r²SCAN predicts that ordered Ba0.5Ca0.5AuGe (space group P-3m1, no. 164) has a mean net atomic charge of Ba from Bader analysis of 1.32 e, a mean net atomic charge of Ca from Bader analysis of 1.39 e, a mean net atomic charge of Au from Bader analysis of -1.01 e and a mean net atomic charge of Ge from Bader analysis of -0.34 e. r²SCAN gives InS3Si (space group P-31m, no. 162) a mass density of 3.45 g/cm³, a ΔE vs. competing phases of 14 meV per atom and a cohesive energy of 3.91 eV atom⁻¹. r²SCAN+rVV10 gives BaBrI (space group Pnma, no. 62) a density of states effective mass for electrons of 0.53 mₑ, an effective density of states at the conduction band edge at 300 K of 9.8e+18 cm⁻³, a CB1–CB2 separation of 0.64 eV, a hole effective mass m_p* of 1.4 mₑ, a valence band DOS mass of 1.5 mₑ and an effective density of states for holes at T = 300 K of 4.5e+19 cm⁻³. r²SCAN predicts that Ca2GdO3 (space group P-3m1, no. 164) has a N(E_F) of 0.17 per eV per atom. rVV10 predicts that AgCNO (space group Cmcm, no. 63) (-2% biaxial strain in the (100) plane) (remark: without LO-TO splitting) has a highest phonon wavenumber at q = 0 (without LO–TO splitting) of 2092 cm⁻¹. r²SCAN+U gives CuO4PtZn (space group Imma, no. 74) an electric field gradient V_zz at Cu of -15.5 ×10²¹ V/m², a η_Q(Cu) of 0.03, a magnitude of e²qQ/h at the Cu site of 82.4 MHz, a highest nuclear quadrupole resonance frequency of copper of 41.2 MHz, an electric field gradient V_zz at Zn of 0.74 ×10²¹ V/m² and a η_Q(Zn) of 0.89. PBEsol gives Ni6SbSi (space group P4/mmm, no. 123) an electron-phonon resistivity at 300 K of 21.4 μΩ-cm. r²SCAN gives o-BFe3 (remark: without LO-TO splitting) a highest phonon wavenumber at q = 0 (without LO–TO splitting) of 621 cm⁻¹. r²SCAN gives AuS3ScSr (space group P2_1/m, no. 11) a single-crystal elastic constant C46 of 12.3 GPa. r²SCAN gives Al2Au2Dy (space group P4/nmm, no. 129) a modulus of rigidity of 39.0 GPa, a Young's modulus E of 105 GPa, a Poisson's ratio ν of 0.35, a mass density of 10.5 g/cm³, a bulk modulus under hydrostatic loading of 114 GPa and a universal elastic anisotropy (A_U) of 0.16. G0W0 and the Wannier-Mott model, for the lowest exciton, which may be dark or indirect predicts that La10OSe14 (space group I41/acd) (on the r2SCAN+rVV10 structure) (remark: with the binding by the Wannier–Mott model) has a calculated optical bandgap of 2.67 eV. r²SCAN gives InMg2Rh4Ti (space group P4/mmm, no. 123) a titanium 3d density of states at the Fermi energy per eV per titanium atom of 0.29, a rhodium 4d density of states at the Fermi energy per eV per rhodium atom of 0.24, an indium 5s density of states at the Fermi energy per eV per indium atom of 0.013 and an indium 5p density of states at the Fermi energy per eV per indium atom of 0.19. r²SCAN+rVV10 predicts that BeCdTe2 (space group Cm, no. 8) has a nearest-neighbour Be–Te distance of 2.43 Å and a nearest-neighbour Cd–Te distance of 2.79 Å. r²SCAN predicts that PtYZn2 (space group Cmcm, no. 63) has a visible transmittance T_vis at a film thickness of 10 nm of 32 %, a hyperbolic window width of 0.00 eV and a mean imaginary dielectric constant ε₂ due to interband transitions at wavelengths of 800 to 2500 nm of 38. r²SCAN+rVV10 predicts that CaK2PbSb2 (space group Ibam, no. 72) has a magnitude of e²qQ/h at the Sb site of 241 MHz and a highest nuclear quadrupole resonance frequency of antimony of 64.0 MHz. r²SCAN+rVV10 with HSE06 band edges predicts that a film of SrWO4(112) [I4_1/a] on La2SiO5(100) [P2_1/c] has a valence band step from La2SiO5 to SrWO4 of -0.587 eV and a conduction band step from La2SiO5 to SrWO4 of -0.879 eV.